Simulation summary

PBEsol gives YNi4Be (space group P6/mmm) a unit cell volume (Z = 2) of 149.6 Å³ and a volume per atom of 12.47 Å³.

PBEsol gives Na₂SrSiO₄ (space group No. 121) a conventional cell volume (Z = 2) of 207.7 Å³ and a volume per atom of 12.98 Å³.

r2SCAN gives MgCoCu (space group No. 74) a unit cell volume of 165.0 Å³ and a number of atoms in the cell of 12.

r2SCAN gives HfAlC₂ (space group No. 123) a unit cell volume of 45.69 Å³, a number of atoms in the cell of 4 and a volume per atom of 11.42 Å³.